| crystal | space group | system | method | remark | result |
|---|---|---|---|---|---|
| monoclinic Ba2O6SmZr | No. 12 | - | GGA-PBEsol | - | bulk modulus B0 131 GPa |
| trigonal silicon disulfide | No. 163 | - | r2SCAN+D4 | - | energy barrier for interlayer sliding 0.11 meV Å⁻²; barrier height for layer gliding (at the higher-barrier gap where there are two) 0.11 meV Å⁻² |
| monoclinic CoRuSe4 | No. 14 | - | r2SCAN meta-GGA | - | Co atomic magnetic moment μ(Co) 1.20 μB; Ru atomic magnetic moment μ(Ru) -0.09 μB |
| cubic NiScSn | No. 216 | - | DFT-LDA | - | N(E) within ~0.2 eV of EF 1.064 states/eV per atom; Fermi-surface average of vF 2.801 10⁵ m/s; G_VRH 46.97 GPa; polycrystalline Young's modulus (Hill) 124.0 GPa; elastic modulus C11 203.5 GPa; elastic modulus C12 71.06 GPa |
| Cmce KO(110) on I4/mmm Ca4Sb2O(001), fit 2 | - | - | r2SCAN+rVV10 | - | work of separation W_sep 0.794 J m-2; shortest film–substrate distance 2.31 Å; interface dipole barrier -3.06 eV |
| orthorhombic FeGeNb | No. 62 | double counting: fixed, kelvin: 600 | PBEsol+DMFT at 600 K with a fixed double counting, paramagnetic | - | energy gap from paramagnetic DMFT 0.0 eV; DMFT mass enhancement 1/Z 3.30; DMFT electronic specific heat coefficient per formula unit 42.9 mJ/(mol K²); largest screened local moment along one axis from paramagnetic DMFT 1.40 μB; largest DMFT instantaneous local moment m_inst along the spin quantisation axis 2.12 μB |
| amorphous 32ZrO2·17SiO2·51TeO2 | - | - | r2SCAN+rVV10 | a learned potential made the glass | mass density (ρ) 4.86 g/cc |
| monoclinic BaO8V2Zr | No. 12 | - | r2SCAN meta-GGA | - | average Bader charge of Ba 1.71 e; average Bader charge of Zr 2.75 e; average Bader charge of V 2.27 e; average Bader charge of O -1.12 e |
| monoclinic MgPd2 | No. 12 | - | r2SCAN meta-GGA | - | unscreened Drude plasma frequency ħω_p 5.03 eV; lowest of the three principal unscreened plasma energies 4.77 eV; localized surface plasmon resonance quality factor −ε1/ε2 at 633 nm 0.37; solar absorptivity of the opaque material 37 %; fraction of daylight transmitted by a 10-nm-thick film 25 %; hyperbolic window width 0.00 eV |
| Sc4Ir3Zn | I4/mmm | (116) surface | r2SCAN meta-GGA | - | surface energy γ 1.76 J m-2 |
| CoS | P63/m | - | r2SCAN meta-GGA | - | Co 3d orbital occupancy per atom 7.7; occupied Co 3d band centre relative to EF -2.44 eV; S 3p orbital occupancy per atom 4.6; occupied S 3p band centre relative to EF -4.68 eV |
| rhombohedral KO3Ru | No. 148 | ε_biax = +1.5% in the (0001) plane | r2SCAN meta-GGA | doubtful | energy relative to the unstrained structure 5.840 meV/atom |
| KYVBr6 | P-31c | - | r2SCAN+U+rVV10 | - | spontaneous magnetization 0.12 T |
| zinc-blende Ge0.5Si0.5 | - | - | HSE06+D3 | - | cell volume per atom 20.7 A^3/atom |
| hexagonal AlCuTi | No. 194 | - | GGA-PBEsol | - | N(E) within ~0.2 eV of EF 0.940 states/eV per atom; G_VRH 71.85 GPa; polycrystalline Young's modulus (Hill) 182.4 GPa; elastic modulus C11 250.8 GPa; elastic modulus C12 85.14 GPa; elastic modulus C13 89.83 GPa |
| rhombohedral AsAu2Bi | No. 166 | - | r2SCAN meta-GGA | - | average Bader charge of Au -0.40 e; average Bader charge of Bi 0.72 e; average Bader charge of As 0.08 e |
| hexagonal Ba4Nb2O9 | No. 176 | - | r2SCAN meta-GGA | - | F_vib(50 K) 52 meV/atom; F_vib(100 K) 48 meV/atom; F_vib(200 K) 33 meV/atom; F_vib(298 K) 9 meV/atom; F_vib(600 K) -103 meV/atom; F_vib(1000 K) -309 meV/atom |
| Na4BrCl3 | Pm-3m | - | GGA-PBEsol | - | cell volume per atom 23.2 A^3/atom |
| LiTlYBr5 | C2/c | - | r2SCAN+rVV10 | - | Vzz(Li) 0.029 ×10²¹ V/m²; (Vxx − Vyy)/Vzz at the Li site 0.96; Li quadrupolar coupling constant CQ (absolute value) 0.028 MHz; Li NQR frequency ν_NQR (highest line) 0.016 MHz; Vzz(Tl) 13.6 ×10²¹ V/m²; (Vxx − Vyy)/Vzz at the Tl site 0.57 |
| orthorhombic BaHg2(110) surface | No. 74 | 6.5 Å slab | GGA-PBEsol | - | work function Φ 2.92 eV |
| rhombohedral LiO6PbTaZn | No. 146 | - | r2SCAN+rVV10 | - | total magnetic moment per atom 0.00 Bohr magnetons per atom |
| tetragonal Al2Au2Ca | No. 129 | - | r2SCAN meta-GGA | - | optical dielectric constant (real part, 633 nm) -13; Im(ε) at 633 nm 13 |
| ramsdellite manganese dioxide | No. 62 | - | r2SCAN+U | - | hole effective mass along c 2.5 m₀; hole effective mass along the b axis 4.1 m₀; a-axis hole mass mh,a 5.6 m₀ |
| trigonal BaCs3F9Mg2 | No. 164 | - | r2SCAN shifted to the HSE06 gap | - | n(0) 1.53; high-frequency dielectric constant 2.33; RI at 589 nm 1.53; long-wavelength birefringence 0.002; birefringence at 589 nm 0.003; Abbe number (νd) 89 |